Q: What does PBEsol+DMFT give for K2LaRuO6 (Fm-3m)?
A: The Sommerfeld coefficient is 18.85 mJ/(mol K²).

Q: What does r²SCAN, harmonic, at constant volume give for CaLiN (Pnma)?
A: The harmonic phonon specific heat C<sub>ph</sub> at 298 K using the r2SCAN functional is 59.1 J/(mol K).

Task: estimate the r2SCAN result for HfNbO4 (I41md).
Answer: lattice vibrational entropy at 50 K 10.2 J/(mol K), lattice vibrational entropy at 100 K 33.6 J/(mol K), lattice vibrational entropy at 200 K 84.6 J/(mol K), lattice vibrational entropy at 298 K 127.2 J/(mol K), lattice vibrational entropy at 600 K 219.0 J/(mol K) and lattice vibrational entropy at 1000 K 292.2 J/(mol K)

Task: estimate the r2SCAN result for Rh<sub>2</sub>ScSb (I4/mmm).
Answer: energy above hull (E<sub>hull</sub>) 25 meV atom⁻¹, E<sub>coh</sub> 5.23 eV atom⁻¹, DOS at the Fermi level 0.37 per eV per atom, unrenormalized Sommerfeld coefficient γ<sub>0</sub> 3.44 mJ/(mol K²), calculated density 9.41 g/cm3 and DFT+SOC formation energy -0.859 eV atom⁻¹

Q: What does r2SCAN give for Ba<sub>3</sub>Bi<sub>2</sub>P<sub>4</sub>O<sub>16</sub> (C2/c)?
A: The lattice vibrational entropy at 50 K is 70 J/(mol K), the lattice vibrational entropy at 100 K is 192 J/(mol K), the lattice vibrational entropy at 200 K is 398 J/(mol K), the lattice vibrational entropy at 298 K is 555 J/(mol K), the lattice vibrational entropy at 600 K is 905 J/(mol K) and the lattice vibrational entropy at 1000 K is 1200 J/(mol K).

Q: What does r²SCAN+U give for MgVC<sub>2</sub>O<sub>6</sub> (R-3)?
A: The lattice vibrational entropy at 50 K is 3 J/(mol K), the lattice vibrational entropy at 100 K is 23 J/(mol K), the lattice vibrational entropy at 200 K is 80 J/(mol K), the lattice vibrational entropy at 298 K is 133 J/(mol K), the lattice vibrational entropy at 600 K is 257 J/(mol K) and the lattice vibrational entropy at 1000 K is 368 J/(mol K).

Task: estimate the r2SCAN result for RhZrHf (Cmcm).
Answer: energy above hull (E<sub>hull</sub>) 15 meV atom⁻¹, E<sub>coh</sub> 6.45 eV atom⁻¹, DOS at the Fermi level 0.69 per eV per atom, unrenormalized Sommerfeld coefficient γ<sub>0</sub> 4.86 mJ/(mol K²), calculated density 10.91 g/cm3 and DFT+SOC formation energy -0.621 eV atom⁻¹

Task: estimate the r2SCAN result for CaHg2 (P6/mmm).
Answer: lattice vibrational entropy at 50 K 37.8 J/(mol K), lattice vibrational entropy at 100 K 76.5 J/(mol K), lattice vibrational entropy at 200 K 123.9 J/(mol K), lattice vibrational entropy at 298 K 153.0 J/(mol K), lattice vibrational entropy at 600 K 204.9 J/(mol K) and lattice vibrational entropy at 1000 K 243.0 J/(mol K)